Simulation summary

With r²SCAN+rVV10 shifted to the HSE06 gap, we obtain for Ba2WS5 [I4mm] a calculated onset above band gap of 0.44 eV, an onset of direct absorption at 10 per μm of 1.95 eV, a direct absorption at 589 nm of 14 per μm and an efficiency of an ideal solar cell 0.5 μm thick by direct absorption of 20.5 %.

Calculations on holes in SnGeSi2 [I-42d] with HSE06 with spin–orbit coupling yield a highest power factor over relaxation time (with a coefficient of at least 100 microvolt per K, 300 K) of 6.7 ×10¹⁰ W/(m K² s), a highest power factor over relaxation time (with a coefficient of at least 100 microvolt per K, 600 K) of 27 ×10¹⁰ W/(m K² s) and a highest power factor over relaxation time (with a coefficient of at least 100 microvolt per K, 900 K) of 57 ×10¹⁰ W/(m K² s).

With r2SCAN, we obtain for the (100) Hf₄N surface [Pm3̄m, No. 221] (outermost layer 2 Hf, subsurface Hf₂N) a work function of 3.9 eV.

Calculations on Sr₃MoO₆ [R3̄, No. 148] with r2SCAN yield an electron Frohlich coupling of 3.69, an electron polaron binding of 271 meV and a mean longitudinal polar phonon of 70 meV.

With r²SCAN with spin–orbit coupling, we obtain for electrons in Mg15ZnO16 [P4/mmm] a Seebeck coefficient at 900 K (doping 1e+18 per cm³) of -510 μV/K, a Seebeck coefficient at 900 K (doping 1e+19 per cm³) of -314 μV/K and a Seebeck coefficient at 900 K (doping 1e+20 per cm³) of -137 μV/K.

Calculations on CrNb₄ [C2/m, No. 12] with PBEsol yield a volume of 16 Å³ per atom.

Calculations on the mercury vacancy in MgHgZn₂Se₄ [I4̄2m, No. 121] with r²SCAN+rVV10 with HSE06 band edges (remark: further charges may be stable) yield a zero phonon line (electron capture at charge -1) of 0.94 eV, a relaxation energy (electron capture at charge -1) of 0.47 eV, a mean phonon energy (electron capture at charge -1) of 21 meV, a lower bound on the Huang Rhys factor (electron capture at charge -1) of 22.2, a classical barrier to nonradiative capture (electron capture at charge -1) of 0.12 eV and an emission peak if radiative (electron capture at charge -1) of 0.47 eV.

With r2SCAN, we obtain for K₂Pb(OH)₆ [R3̄, No. 148] a strongest infrared line of 3425 cm-1, a strongest infrared line's intensity of 4745 km/mol, a total infrared intensity of 11624 km/mol and a highest polar longitudinal frequency of 3521 cm-1.